DFT results

Crystal  Space group  Case  Theory  Remark  Result
ordered SnSe0.5S0.5  C2/m, monoclinic  -  DFT (PBEsol)  -  lowest optical-branch frequency at the BZ center (negative for an imaginary mode) 12.49 cm-1
NpBrCl2  Cc, monoclinic  -  r2SCAN+U  -  depth of the other spin channel's band edge below the valence band maximum 1.95 eV; onset of opposite-spin states above the bottom of the conduction band 0.77 eV
Au6ZrSc5  Immm, orthorhombic  -  r2SCAN meta-GGA  -  crystallographic density Dx 10.7 g cm⁻³
ZrS0.333Se2.667  P21/m, monoclinic  substitutionally disordered alloy  HSE06 hybrid DFT  -  Eg to the CB edge at the BZ-boundary k-point (0.5, 0, −0.5) 1.23 eV; Eg to the CB edge at the BZ-boundary k-point (0, 0, 0.5) 1.35 eV
epsilon1-copper germanide  -  -  r2SCAN meta-GGA  -  E_form 0.0 eV per atom
Ba2CaSnTe4  P2/m  -  r2SCAN meta-GGA  doubtful  electron band mass 0.41 m₀
PtPd2MgO6  Cmmm, orthorhombic  O vacancy (V(O)), 8p position, fractional coordinates 0.21, 0.37, 0, host decomposition products as atomic reservoirs  r2SCAN with HSE06 band edges  -  defect formation energy E^f for a mid-gap Fermi level 1.49 eV
Ba2ZnMoO6  Fm-3m  Mo vacancy  HSE06 hybrid DFT  -  (4+/3+) transition level above the valence band 0.60 eV; (4+/3+) transition level below the conduction band 3.02 eV; (2-/6-) transition level above the valence band 2.40 eV; (2-/6-) transition level below the conduction band 1.22 eV
Ni7HfP2  I4/mmm, tetragonal  -  r2SCAN meta-GGA  -  mean Bader effective charge QB of Hf 1.62 e; mean Bader effective charge QB of Ni -0.12 e; mean Bader effective charge QB of P -0.39 e
Pt6ScSb  P4/mmm, tetragonal  -  r2SCAN meta-GGA  -  G 64 GPa; Young's modulus 173 GPa
V8MgO20  Pm, monoclinic  -  r2SCAN+U+rVV10  -  vibrational free energy F_vib at T = 50 K 77 meV atom⁻¹; vibrational free energy F_vib at T = 100 K 76 meV atom⁻¹; vibrational free energy F_vib at T = 200 K 67 meV atom⁻¹; vibrational free energy F_vib at T = 298 K 52 meV atom⁻¹; vibrational free energy F_vib at T = 600 K -28 meV atom⁻¹; vibrational free energy F_vib at T = 1000 K -189 meV atom⁻¹
InAuPt2Ba8  P2/m, monoclinic  -  r2SCAN meta-GGA  -  plasma energy 1.66 eV; square root of the mean-square Fermi velocity 2.51 ×10⁵ m/s; bulk resistivity × electron mean free path 49.4 ×10⁻¹⁶ Ω m²; ħω_p,min 1.40 eV; max. plasma freq. 1.84 eV; product of resistivity and electron mean free path along the most favourable axis 41.9 ×10⁻¹⁶ Ω m²
ZnPd2Pt5  I4/mmm, tetragonal  +2.4% (100) biaxial strain, out-of-plane dimension fixed  DFT (PBEsol)  -  mean density of states in a window of roughly ±0.2 eV centred on EF 1.065 states/eV per atom; energy difference ΔE with respect to the unstrained lattice 25.24 meV atom⁻¹; mean in-plane stress (negative in compression) 10.83 GPa
LiAuGa2Te4  I-4  -  r2SCAN's bands fitted to HSE06's (with spin-orbit coupling)  -  HSE06+SOC band gap of the bands used 1.29 eV
SeOF2  P1  -  rVV10  -  lattice constant b 4.417 Å; length of lattice vector c 4.853 Å; crystallographic density Dx 3.292 g cm⁻³; mean NN distance 1.721 Å; shortest O–X distance (X in the first shell) 1.617 Å; longest O–neighbour distance in the first coordination sphere 1.617 Å
EuCa2I6  C2/m, monoclinic  -  r2SCAN+rVV10  -  hole mass mh along the layers 17 m₀; density of states effective mass of holes 12 m₀; valence-band effective DOS at 300 K 1e+21 per cm³; valence-band separation Ev1 − Ev2 within the VBM spin channel 0.00 eV; magnitude of the VBM offset between spin channels 2.55 eV
GaCoY4  C2/c, monoclinic  -  r2SCAN meta-GGA  -  bulk modulus K 48 GPa
junction between In0.4375Al0.5625As0.875P0.125 and Al0.5625Ga0.4375As0.6875P0.3125 on a (001) GaAs substrate  -  -  HSE06 with spin–orbit coupling  -  conduction-band edge of the second layer above that of the first layer -0.060 eV; valence-band edge of the first layer above that of the second layer 0.183 eV; calculated band gap of the first layer 1.767 eV; calculated band gap of the second layer 1.890 eV
Ti4SiC3  R-3m, rhombohedral  -  r2SCAN meta-GGA  -  cell volume per atom 12 Å3/atom
Ga4ZrSc  Imm2, orthorhombic  -  r2SCAN meta-GGA  metallic, and in good metals electrons carry most of the heat  Pugh's ratio B/G 1.58; vl 5.42 km/s; transverse sound velocity 3.17 km/s; Debye sound velocity vD 3.52 km/s; Debye temperature 404 K; κ_min 0.97 W/(m K)
CaAu6Zn4  P-6m2  -  r2SCAN meta-GGA  -  reflectance at 450 nm 70 %; reflectance at 550 nm 81 %; reflectance at 633 nm 82 %; reflectance at 650 nm 82 %
Tl3BiNp2O9  P-3m1  -  r2SCAN+U  -  E_form -2.1 eV per atom
molybdenum(VI) oxide-II  -  -  derived from HSE06, and from the Bethe-Salpeter equation (on r2SCAN's bands, from G0W0's gap), with any spin-orbit correction  -  spin-orbit-corrected transition energy of the lowest dipole-allowed exciton 3.57 eV
ZnIr2B  P63/mmc, hexagonal  -  r2SCAN meta-GGA  -  elastic constant C11 475 GPa; elastic constant C12 137 GPa; elastic constant C13 167 GPa; elastic constant C33 424 GPa; elastic constant C44 47.2 GPa
SrBaRbO6I  R3, rhombohedral  at the lattice parameters of CsBaSrO6I  HSE06 hybrid DFT  -  calculated electronic band gap 4.0 eV
Co5B16  Pmma, orthorhombic  T = 300 K  r2SCAN meta-GGA  -  median mean free path of heat-carrying phonons 73 nm; v_median of heat-carrying phonons 5.0 km/s; median lifetime of heat-carrying phonons 14 ps
Mn2Ca3N4  Pnna, orthorhombic  -  r2SCAN shifted to the HSE06 gap  -  calculated absorption onset relative to the band gap 0.05 eV; direct-transition absorption onset at α = 10 × 10⁴ cm⁻¹ 1.67 eV; α at 589 nm (direct transitions only) 23 per μm; ideal solar cell efficiency η (thickness L = 0.5 μm, direct absorption) 31.1 %
Mo3KTe3  P63/m, hexagonal  -  r2SCAN+rVV10  -  interband imaginary permittivity ε″ at 0.5 eV 0.00; interband imaginary permittivity ε″ at 0.75 eV 0.21; interband imaginary permittivity ε″ at 1 eV 0.17; interband imaginary permittivity ε″ at 1.25 eV 3.2; interband imaginary permittivity ε″ at 1.5 eV 6.1; interband imaginary permittivity ε″ at 2 eV 8.2
Fm-3m AgCl(100)/Pnma CaSnO3(010) interface  -  -  r2SCAN+rVV10 with HSE06 band edges  -  valence-band edge of the film above that of the substrate 1.16 eV; conduction-band edge of the film above that of the substrate -0.691 eV
MoCs2O2S2  P21/c, monoclinic  -  r2SCAN+rVV10  -  valence-band hole effective mass at an angle of 28° to the reciprocal axis a* 2.7 m₀; b-axis hole effective mass 6.7 m₀; effective mass of holes in a direction inclined at 8° to [10−1] 21 m₀
Sn3Pd4La2Sb  P-4m2, tetragonal  -  r2SCAN meta-GGA  -  plasma energy 4.29 eV; square root of the mean-square Fermi velocity 5.43 ×10⁵ m/s; bulk resistivity × electron mean free path 15.1 ×10⁻¹⁶ Ω m²; ħω_p,min 3.13 eV; max. plasma freq. 4.77 eV; product of resistivity and electron mean free path along the most favourable axis 12.4 ×10⁻¹⁶ Ω m²
BaGe2As2  P42mc, tetragonal  C substitutional on As (C(As)), growth conditions most conducive to defect formation  r2SCAN+rVV10 with HSE06 band edges  -  energy of formation for net charge 0 with the electron chemical potential at the VBM 3.02 eV; energy of formation for net charge -1 with the electron chemical potential at the VBM 3.03 eV